DFT results

Within r2SCAN+U, Tl2Ni2O5 (thallium nickel oxide) (P4/mmm, no. 123) is found to have an absorption of a small sphere in water (400 to 700 nm) of 18 μm²/μm³ and an absorption of a small sphere in water (700 to 1350 nm) of 14 μm²/μm³.
Within DFT-r2SCAN, Y4NiRh intermetallic (C2/c, no. 15) is found to have an absorption of a small sphere in water (400 to 700 nm) of 18 μm²/μm³ and an absorption of a small sphere in water (700 to 1350 nm) of 6.9 μm²/μm³.
Within DFT-r2SCAN, Y2Ni2Ir2P3 (yttrium nickel iridium phosphide) (I-4m2, no. 119) is found to have an absorption of a small sphere in water (400 to 700 nm) of 13 μm²/μm³ and an absorption of a small sphere in water (700 to 1350 nm) of 4.8 μm²/μm³.
Nb3Mo7 (C2/m) was studied in DFT-r2SCAN, where its absorption of a small sphere in water (400 to 700 nm) equals 10 μm²/μm³ and its absorption of a small sphere in water (700 to 1350 nm) equals 3.7 μm²/μm³.
Ni3Zn2Al (P-3m1) was studied in DFT-r2SCAN, where its absorption of a small sphere in water (400 to 700 nm) equals 29 μm²/μm³ and its absorption of a small sphere in water (700 to 1350 nm) equals 6.7 μm²/μm³.
Within DFT-r2SCAN, Ca3PdAl3 (C2/m) is found to have an absorption of a small sphere in water (400 to 700 nm) of 33 μm²/μm³ and an absorption of a small sphere in water (700 to 1350 nm) of 4.3 μm²/μm³.
Li3AmP2 (lithium americium phosphide) (P-3m1, no. 164) was studied in DFT-r2SCAN, where its absorption of a small sphere in water (400 to 700 nm) equals 10 μm²/μm³ and its absorption of a small sphere in water (700 to 1350 nm) equals 11 μm²/μm³.
Sc2Rh3Si5 (C2/c) was studied in DFT-r2SCAN, where its absorption of a small sphere in water (400 to 700 nm) equals 13 μm²/μm³ and its absorption of a small sphere in water (700 to 1350 nm) equals 5.5 μm²/μm³.
La3Zn2Al intermetallic (P-3m1, no. 164) was studied in DFT-r2SCAN, where its absorption of a small sphere in water (400 to 700 nm) equals 17 μm²/μm³ and its absorption of a small sphere in water (700 to 1350 nm) equals 4.3 μm²/μm³.
Within DFT-r2SCAN, In4GaSn4 intermetallic (P2/m, no. 10) is found to have an absorption of a small sphere in water (400 to 700 nm) of 4.5 μm²/μm³ and an absorption of a small sphere in water (700 to 1350 nm) of 1.5 μm²/μm³.
La3InB (lanthanum indium boride) (Pm-3m, no. 221) was studied in DFT-r2SCAN, where its absorption of a small sphere in water (400 to 700 nm) equals 20 μm²/μm³ and its absorption of a small sphere in water (700 to 1350 nm) equals 6.7 μm²/μm³.
Within DFT-r2SCAN, Ca4Ga3Al intermetallic (Pmm2, no. 25) is found to have an absorption of a small sphere in water (400 to 700 nm) of 28 μm²/μm³ and an absorption of a small sphere in water (700 to 1350 nm) of 4.2 μm²/μm³.
LaRhSn3 intermetallic (P2/m, no. 10) was studied in DFT-r2SCAN, where its absorption of a small sphere in water (400 to 700 nm) equals 14 μm²/μm³ and its absorption of a small sphere in water (700 to 1350 nm) equals 6.8 μm²/μm³.
Within r2SCAN+rVV10, La6SbAs5 (C2/m, no. 12) is found to have an absorption of a small sphere in water (400 to 700 nm) of 10 μm²/μm³ and an absorption of a small sphere in water (700 to 1350 nm) of 4.6 μm²/μm³.
Within r2SCAN+rVV10, Hg2InCl (mercury indium chloride) (Cmcm, no. 63) is found to have an absorption of a small sphere in water (400 to 700 nm) of 10 μm²/μm³ and an absorption of a small sphere in water (700 to 1350 nm) of 4.7 μm²/μm³.
LaZnSn (P-6m2) was studied in DFT-r2SCAN, where its absorption of a small sphere in water (400 to 700 nm) equals 13 μm²/μm³ and its absorption of a small sphere in water (700 to 1350 nm) equals 4.4 μm²/μm³.
CoIrTe4 (cobalt iridium telluride) (P2/m, no. 10) was studied in r2SCAN+rVV10, where its absorption of a small sphere in water (400 to 700 nm) equals 17 μm²/μm³ and its absorption of a small sphere in water (700 to 1350 nm) equals 6.5 μm²/μm³.
Within DFT-r2SCAN, Y2Rh5Zn2Sn (P4/mbm) is found to have an absorption of a small sphere in water (400 to 700 nm) of 18 μm²/μm³ and an absorption of a small sphere in water (700 to 1350 nm) of 4.9 μm²/μm³.
Within DFT-r2SCAN, SrAgAuGa2 intermetallic (Imm2, no. 44) is found to have an absorption of a small sphere in water (400 to 700 nm) of 19 μm²/μm³ and an absorption of a small sphere in water (700 to 1350 nm) of 4.9 μm²/μm³.
Within DFT-r2SCAN, SrZn2GaGe (strontium zinc gallium germanide) (Imm2, no. 44) is found to have an absorption of a small sphere in water (400 to 700 nm) of 10 μm²/μm³ and an absorption of a small sphere in water (700 to 1350 nm) of 6.6 μm²/μm³.
Hf2V3Ge (hafnium vanadium germanide) (P6_3/mmc, no. 194) was studied in DFT-r2SCAN, where its absorption of a small sphere in water (400 to 700 nm) equals 13 μm²/μm³ and its absorption of a small sphere in water (700 to 1350 nm) equals 4.2 μm²/μm³.
La3Mg7Ga4 intermetallic (C2/m, no. 12) was studied in DFT-r2SCAN, where its absorption of a small sphere in water (400 to 700 nm) equals 17 μm²/μm³ and its absorption of a small sphere in water (700 to 1350 nm) equals 4.7 μm²/μm³.
YbAu2Si2 (I4/mmm) was studied in DFT-r2SCAN, where its absorption of a small sphere in water (400 to 700 nm) equals 15 μm²/μm³ and its absorption of a small sphere in water (700 to 1350 nm) equals 8.2 μm²/μm³.
Within DFT-r2SCAN, NdNi4Cd intermetallic (F-43m, no. 216) is found to have an absorption of a small sphere in water (400 to 700 nm) of 20 μm²/μm³ and an absorption of a small sphere in water (700 to 1350 nm) of 4.0 μm²/μm³.
Y2ScAlO (yttrium scandium aluminum oxide) (P4/mmm, no. 123) was studied in DFT-r2SCAN, where its absorption of a small sphere in water (400 to 700 nm) equals 19 μm²/μm³ and its absorption of a small sphere in water (700 to 1350 nm) equals 4.0 μm²/μm³.
AuSnSe4 (C2/m) was studied in r2SCAN+rVV10, where its absorption of a small sphere in water (400 to 700 nm) equals 22 μm²/μm³ and its absorption of a small sphere in water (700 to 1350 nm) equals 4.9 μm²/μm³.
Within DFT-r2SCAN, CsBaHg4 intermetallic (P6/mmm, no. 191) is found to have an absorption of a small sphere in water (400 to 700 nm) of 22 μm²/μm³ and an absorption of a small sphere in water (700 to 1350 nm) of 11 μm²/μm³.
Within DFT-r2SCAN, Ba5Rh2Zn5 intermetallic (C2/m, no. 12) is found to have an absorption of a small sphere in water (400 to 700 nm) of 25 μm²/μm³ and an absorption of a small sphere in water (700 to 1350 nm) of 7.5 μm²/μm³.
Within DFT-r2SCAN, TiMo2 (I4/mmm) is found to have an absorption of a small sphere in water (400 to 700 nm) of 9.6 μm²/μm³ and an absorption of a small sphere in water (700 to 1350 nm) of 3.7 μm²/μm³.
Within r2SCAN+rVV10, Ba3Au3P2 (Cmcm) is found to have an absorption of a small sphere in water (400 to 700 nm) of 16 μm²/μm³ and an absorption of a small sphere in water (700 to 1350 nm) of 3.7 μm²/μm³.
Within DFT-r2SCAN, La3Mg3Zn8 intermetallic (Immm, no. 71) is found to have an absorption of a small sphere in water (400 to 700 nm) of 18 μm²/μm³ and an absorption of a small sphere in water (700 to 1350 nm) of 4.3 μm²/μm³.
Within DFT-r2SCAN, SrMg2PtSi (I4mm) is found to have an absorption of a small sphere in water (400 to 700 nm) of 18 μm²/μm³ and an absorption of a small sphere in water (700 to 1350 nm) of 5.3 μm²/μm³.